Calculated properties

With r2SCAN+rVV10, we obtain for triclinic C₃₀H₂₈S₂ (P-1, triclinic) a conduction-band density-of-states effective mass of 6.7 m₀, an effective DOS N_c (T = 300 K) of 4.4e+20 cm^-3, an energy of the next conduction band above the lowest one of 0.02 eV, a hole eff. mass of 3.2 m₀, a valence band DOS mass of 5.1 m₀ and an effective valence band density of states (300 K) of 2.9e+20 cm^-3.
With DFT-r2SCAN, we obtain for orthorhombic KSr₂NpO₅ (Immm, orthorhombic) a conduction-band density-of-states effective mass of 25 m₀, an effective DOS N_c (T = 300 K) of 3.2e+21 cm^-3, an energy of the next same-spin conduction band above the lowest conduction band of 0.00 eV, a valence band DOS mass of 18 m₀, an effective valence band density of states (300 K) of 1.9e+21 cm^-3 and a ΔE to next VB (same spin) of 0.51 eV.
With r2SCAN+rVV10, we obtain for hexagonal RbY₂InS₄ (P-6m2, hexagonal) a conduction-band density-of-states effective mass of 3.3 m₀, an effective DOS N_c (T = 300 K) of 1.5e+20 cm^-3, an energy of the next conduction band above the lowest one of 0.09 eV, a hole eff. mass of 1.0 m₀, a valence band DOS mass of 1.6 m₀ and an effective valence band density of states (300 K) of 5.3e+19 cm^-3.
Calculations on Li6CdI8 (Fm-3m) with r2SCAN+rVV10 yield a conduction-band density-of-states effective mass of 0.36 m₀, an effective DOS N_c (T = 300 K) of 5.5e+18 cm^-3, an energy of the next conduction band above the lowest one of 2.14 eV, a hole eff. mass of 1.9 m₀, a valence band DOS mass of 11 m₀ and an effective valence band density of states (300 K) of 8.9e+20 cm^-3.
With r2SCAN+rVV10, we obtain for Ca2LaPaS6 (R3) a conduction-band density-of-states effective mass of 34 m₀, an effective DOS N_c (T = 300 K) of 4.9e+21 cm^-3, an energy of the next conduction band above the lowest one of 0.16 eV, a hole eff. mass of 3.9 m₀, a valence band DOS mass of 11 m₀ and an effective valence band density of states (300 K) of 9e+20 cm^-3.
Calculations on tetragonal Ba₃P₂ (I-42d, tetragonal) with r2SCAN+rVV10 yield a conduction-band density-of-states effective mass of 0.73 m₀, an effective DOS N_c (T = 300 K) of 1.6e+19 cm^-3, an energy of the next conduction band above the lowest one of 0.32 eV, a hole eff. mass of 1.0 m₀, a valence band DOS mass of 1.4 m₀ and an effective valence band density of states (300 K) of 4.2e+19 cm^-3.
Calculations on monoclinic Ba₃(PO₄)₂ (P2₁/c, monoclinic) with DFT-r2SCAN yield a conduction-band density-of-states effective mass of 0.59 m₀, an effective DOS N_c (T = 300 K) of 1.1e+19 cm^-3, an energy of the next conduction band above the lowest one of 0.73 eV, a hole eff. mass of 8.2 m₀, a valence band DOS mass of 7.4 m₀ and an effective valence band density of states (300 K) of 5.1e+20 cm^-3.
Calculations on orthorhombic UMoO₅ (Pcca, orthorhombic) with r2SCAN+U yield a conduction-band density-of-states effective mass of 11 m₀, an effective DOS N_c (T = 300 K) of 9.8e+20 cm^-3, an energy of the next same-spin conduction band above the lowest conduction band of 0.00 eV, a hole eff. mass of 1.6 m₀, a valence band DOS mass of 5.4 m₀ and an effective valence band density of states (300 K) of 3.1e+20 cm^-3.
With DFT-r2SCAN, we obtain for monoclinic Na₄PuO₄ (C2/m, monoclinic) a conduction-band density-of-states effective mass of 0.90 m₀, an effective DOS N_c (T = 300 K) of 2.1e+19 cm^-3, an energy of the next same-spin conduction band above the lowest conduction band of 0.57 eV, a hole eff. mass of 20 m₀, a valence band DOS mass of 19 m₀ and an effective valence band density of states (300 K) of 2.1e+21 cm^-3.
With r2SCAN+U, we obtain for monoclinic Rb₃La₂CeO₆ (C2/m, monoclinic) a conduction-band density-of-states effective mass of 1.0 m₀, an effective DOS N_c (T = 300 K) of 2.7e+19 cm^-3, an energy of the next same-spin conduction band above the lowest conduction band of 0.60 eV, an energy of the opposite-spin conduction band minimum above the CBM of 0.05 eV, a valence band DOS mass of 19 m₀ and an effective valence band density of states (300 K) of 2.1e+21 cm^-3.
Calculations on orthorhombic SrCuScS₃ (Cmcm, orthorhombic) with DFT-r2SCAN yield a conduction-band density-of-states effective mass of 0.87 m₀, an effective DOS N_c (T = 300 K) of 2e+19 cm^-3, an energy of the next conduction band above the lowest one of 0.23 eV, a hole eff. mass of 0.83 m₀, a valence band DOS mass of 0.98 m₀ and an effective valence band density of states (300 K) of 2.4e+19 cm^-3.
With r2SCAN+rVV10, we obtain for orthorhombic NaHgReO₄ (Cmcm, orthorhombic) a conduction-band density-of-states effective mass of 3.4 m₀, an effective DOS N_c (T = 300 K) of 1.6e+20 cm^-3, an energy of the next conduction band above the lowest one of 0.02 eV, a hole eff. mass of 2.9 m₀, a valence band DOS mass of 5.4 m₀ and an effective valence band density of states (300 K) of 3.1e+20 cm^-3.
With DFT-r2SCAN, we obtain for YbF3 (Pnma) a conduction-band density-of-states effective mass of 23 m₀, an effective DOS N_c (T = 300 K) of 2.7e+21 cm^-3, an energy of the next same-spin conduction band above the lowest conduction band of 0.00 eV, a valence band DOS mass of 22 m₀, an effective valence band density of states (300 K) of 2.6e+21 cm^-3 and a ΔE to next VB (same spin) of 0.00 eV.
With DFT-r2SCAN, we obtain for DyCd2SbO6 (R3) a conduction-band density-of-states effective mass of 0.30 m₀, an effective DOS N_c (T = 300 K) of 4e+18 cm^-3, an energy of the next conduction band above the lowest one of 3.13 eV, a hole eff. mass of 4.0 m₀, a valence band DOS mass of 6.3 m₀ and an effective valence band density of states (300 K) of 4e+20 cm^-3.
With DFT-r2SCAN, we obtain for cubic CsMoF₇ (Pa-3, cubic) a conduction-band density-of-states effective mass of 38 m₀, an effective DOS N_c (T = 300 K) of 5.8e+21 cm^-3, an energy of the next conduction band above the lowest one of 0.00 eV and a splitting of the top two valence bands of 0.00 eV.
Calculations on monoclinic K₂ZrCl₄F₂ (C2/m, monoclinic) with r2SCAN+rVV10 yield a conduction-band density-of-states effective mass of 4.3 m₀, an effective DOS N_c (T = 300 K) of 2.2e+20 cm^-3, an energy of the next conduction band above the lowest one of 0.87 eV, a hole eff. mass of 1.7 m₀, a valence band DOS mass of 2.4 m₀ and an effective valence band density of states (300 K) of 9.3e+19 cm^-3.
Calculations on rhombohedral CrNb₃(PO₄)₆ (R3, rhombohedral) with r2SCAN+U yield a conduction-band density-of-states effective mass of 8.1 m₀, an effective DOS N_c (T = 300 K) of 5.8e+20 cm^-3, an energy of the next same-spin conduction band above the lowest conduction band of 0.00 eV, an energy of the opposite-spin conduction band minimum above the CBM of 0.01 eV, a valence band DOS mass of 23 m₀ and an effective valence band density of states (300 K) of 2.7e+21 cm^-3.
With r2SCAN+U, we obtain for monoclinic Ba₅Co₄MnO₁₄ (P2₁, monoclinic) a conduction-band density-of-states effective mass of 8.4 m₀, an effective DOS N_c (T = 300 K) of 6.1e+20 cm^-3, an energy of the next same-spin conduction band above the lowest conduction band of 0.00 eV, an energy of the opposite-spin conduction band minimum above the CBM of 1.84 eV, a hole eff. mass of 13 m₀ and a valence band DOS mass of 6.0 m₀.
Calculations on orthorhombic Cs₂TiSeS₂ (Cmcm, orthorhombic) with r2SCAN+rVV10 yield a conduction-band density-of-states effective mass of 3.2 m₀, an effective DOS N_c (T = 300 K) of 1.5e+20 cm^-3, an energy of the next conduction band above the lowest one of 0.64 eV, a hole eff. mass of 0.86 m₀, a valence band DOS mass of 2.1 m₀ and an effective valence band density of states (300 K) of 7.8e+19 cm^-3.
With r2SCAN+rVV10, we obtain for monoclinic Tl₃Sr₂PaSe₆ (C2/m, monoclinic) a conduction-band density-of-states effective mass of 18 m₀, an effective DOS N_c (T = 300 K) of 1.9e+21 cm^-3, an energy of the next conduction band above the lowest one of 0.06 eV, a hole eff. mass of 0.60 m₀, a valence band DOS mass of 0.62 m₀ and an effective valence band density of states (300 K) of 1.2e+19 cm^-3.
Calculations on PuO(AsO4) (C2/c) with DFT-r2SCAN yield a conduction-band density-of-states effective mass of 24 m₀, an effective DOS N_c (T = 300 K) of 2.9e+21 cm^-3, an energy of the next same-spin conduction band above the lowest conduction band of 0.05 eV, a hole eff. mass of 9.4 m₀, a valence band DOS mass of 12 m₀ and an effective valence band density of states (300 K) of 9.9e+20 cm^-3.
With r2SCAN+U, we obtain for orthorhombic Ba₄Mn₂PtO₁₀ (Cmce, orthorhombic) a conduction-band density-of-states effective mass of 7.0 m₀, an effective DOS N_c (T = 300 K) of 4.7e+20 cm^-3, an energy of the next same-spin conduction band above the lowest conduction band of 0.00 eV, a hole eff. mass of 7.1 m₀, a valence band DOS mass of 9.9 m₀ and an effective valence band density of states (300 K) of 7.8e+20 cm^-3.
Calculations on C16H24Mn3N22O10 (P-1) with r2SCAN+rVV10 yield a conduction-band density-of-states effective mass of 7.4 m₀, an effective DOS N_c (T = 300 K) of 5e+20 cm^-3, an energy of the next same-spin conduction band above the lowest conduction band of 0.00 eV, a hole eff. mass of 46 m₀, a valence band DOS mass of 8.8 m₀ and an effective valence band density of states (300 K) of 6.5e+20 cm^-3.
With DFT-r2SCAN, we obtain for BaSr4H10 (R-3m) a conduction-band density-of-states effective mass of 1.3 m₀, an effective DOS N_c (T = 300 K) of 3.8e+19 cm^-3, an energy of the next conduction band above the lowest one of 0.36 eV, a hole eff. mass of 0.43 m₀, a valence band DOS mass of 0.41 m₀ and an effective valence band density of states (300 K) of 6.6e+18 cm^-3.
With r2SCAN+rVV10, we obtain for orthorhombic BaCuScTe₃ (Cmcm, orthorhombic) a conduction-band density-of-states effective mass of 0.68 m₀, an effective DOS N_c (T = 300 K) of 1.4e+19 cm^-3, an energy of the next conduction band above the lowest one of 0.25 eV, a hole eff. mass of 0.37 m₀, a valence band DOS mass of 0.43 m₀ and an effective valence band density of states (300 K) of 7e+18 cm^-3.
Calculations on trigonal NdSmGeBr₂ (P3m1, trigonal) with r2SCAN+rVV10 yield a conduction-band density-of-states effective mass of 0.98 m₀, an effective DOS N_c (T = 300 K) of 2.4e+19 cm^-3, an energy of the next conduction band above the lowest one of 2.43 eV, a hole eff. mass of 1.2 m₀, a valence band DOS mass of 2.4 m₀ and an effective valence band density of states (300 K) of 9.5e+19 cm^-3.
With r2SCAN+rVV10, we obtain for C16H12ClNOS (P-1) a conduction-band density-of-states effective mass of 9.2 m₀, an effective DOS N_c (T = 300 K) of 7.1e+20 cm^-3, an energy of the next conduction band above the lowest one of 0.01 eV, a hole eff. mass of 5.2 m₀, a valence band DOS mass of 4.5 m₀ and an effective valence band density of states (300 K) of 2.4e+20 cm^-3.
Calculations on tetragonal Be₂SnGeAs₄ (I-4, tetragonal) with DFT-r2SCAN yield a conduction-band density-of-states effective mass of 0.64 m₀, an effective DOS N_c (T = 300 K) of 1.3e+19 cm^-3, an energy of the next conduction band above the lowest one of 0.03 eV, a hole eff. mass of 0.30 m₀, a valence band DOS mass of 0.74 m₀ and an effective valence band density of states (300 K) of 1.6e+19 cm^-3.
With r2SCAN+rVV10, we obtain for trigonal Sr₂CdBr₆ (P-3, trigonal) a conduction-band density-of-states effective mass of 0.43 m₀, an effective DOS N_c (T = 300 K) of 7.1e+18 cm^-3, an energy of the next conduction band above the lowest one of 1.92 eV, a hole eff. mass of 3.0 m₀, a valence band DOS mass of 5.9 m₀ and an effective valence band density of states (300 K) of 3.6e+20 cm^-3.
With DFT-r2SCAN, we obtain for monoclinic NaCdZr₂F₁₁ (C2/m, monoclinic) a conduction-band density-of-states effective mass of 16 m₀, an effective DOS N_c (T = 300 K) of 1.6e+21 cm^-3, an energy of the next conduction band above the lowest one of 0.08 eV, a hole eff. mass of 3.0 m₀, a valence band DOS mass of 10 m₀ and an effective valence band density of states (300 K) of 8.2e+20 cm^-3.
With DFT-r2SCAN, we obtain for Bi2(SO4)3 (C2/c) a conduction-band density-of-states effective mass of 1.3 m₀, an effective DOS N_c (T = 300 K) of 3.8e+19 cm^-3, an energy of the next conduction band above the lowest one of 0.39 eV, a hole eff. mass of 3.3 m₀, a valence band DOS mass of 3.0 m₀ and an effective valence band density of states (300 K) of 1.3e+20 cm^-3.
Calculations on orthorhombic ZnFeSiO₄ (Cmcm, orthorhombic) with r2SCAN+U yield a conduction-band density-of-states effective mass of 0.38 m₀, an effective DOS N_c (T = 300 K) of 5.9e+18 cm^-3, an energy of the next same-spin conduction band above the lowest conduction band of 1.61 eV, a hole eff. mass of 10 m₀, a valence band DOS mass of 15 m₀ and an effective valence band density of states (300 K) of 1.5e+21 cm^-3.